Computed values

GeI<sub>8</sub>In<sub>2</sub>(111) surface (C2/m, #12)
functional: r2SCAN+rVV10
surface formation energy: 0.16 J/m2

Ga<sub>2</sub>GeSe(211) surface (I-42d, #122)
functional: r2SCAN+rVV10
surface formation energy: 0.81 J/m2